Simulation summary

| Formula | Symmetry | Theory | Result |
|---|---|---|---|
| La5Al2Bi | I4/mcm | DFT (r2SCAN) | E_hull 23 meV atom⁻¹; cohesive energy E_c 4.20 eV/atom; electronic density of states at the Fermi level N(E_F) 0.84 per eV per atom; bare Sommerfeld coefficient 15.92 mJ/(mol K²); mass per unit volume 6.15 g/cm³; formation energy per atom including spin-orbit coupling -0.553 eV/atom |
| Np3ScLi4S8 | R-3m | DFT (r2SCAN) | E_hull 40 meV atom⁻¹; cohesive energy E_c 4.85 eV/atom; electronic density of states at the Fermi level N(E_F) 0.01 per eV per atom; bare Sommerfeld coefficient 0.3 mJ/(mol K²); mass per unit volume 5.20 g/cm³; formation energy per atom including spin-orbit coupling -1.878 eV/atom |
| Cm6HfO12 | R-3 | DFT (r2SCAN) | E_hull 0.0 meV atom⁻¹; cohesive energy E_c 6.77 eV/atom; electronic density of states at the Fermi level N(E_F) 0.35 per eV per atom; bare Sommerfeld coefficient 0.99 ×10⁻⁴ k_B/K per atom; mass per unit volume 11.05 g/cm³; net magnetic moment 40 μB per formula unit |
| Y5Fe | C2/m | DFT (r2SCAN) | E_hull 123 meV atom⁻¹; cohesive energy E_c 4.09 eV/atom; electronic density of states at the Fermi level N(E_F) 0.78 per eV per atom; bare Sommerfeld coefficient 10.98 mJ/(mol K²); mass per unit volume 4.72 g/cm³ |
| BiSc6P2Se3 | C2/m | DFT (r2SCAN) | E_hull 55 meV atom⁻¹; cohesive energy E_c 5.04 eV/atom; electronic density of states at the Fermi level N(E_F) 0.37 per eV per atom; bare Sommerfeld coefficient 10.6 mJ/(mol K²); mass per unit volume 5.12 g/cm³; formation energy per atom including spin-orbit coupling -1.631 eV/atom |
| Pt2VTa | Cmmm | DFT (r2SCAN) | E_hull 28 meV atom⁻¹; cohesive energy E_c 6.66 eV/atom; electronic density of states at the Fermi level N(E_F) 0.52 per eV per atom; bare Sommerfeld coefficient 4.92 mJ/(mol K²); mass per unit volume 16.82 g/cm³; formation energy per atom including spin-orbit coupling -0.657 eV/atom |
| Zn8Y | I4/mmm | DFT (r2SCAN) | E_hull 173 meV atom⁻¹; cohesive energy E_c 1.88 eV/atom; electronic density of states at the Fermi level N(E_F) 0.29 per eV per atom; bare Sommerfeld coefficient 6.21 mJ/(mol K²); mass per unit volume 7.01 g/cm³ |
| Ti11Sb5 | I422 | DFT (r2SCAN) | E_hull 20 meV atom⁻¹; cohesive energy E_c 4.52 eV/atom; electronic density of states at the Fermi level N(E_F) 0.90 per eV per atom; bare Sommerfeld coefficient 33.9 mJ/(mol K²); mass per unit volume 6.40 g/cm³; formation energy per atom including spin-orbit coupling -0.503 eV/atom |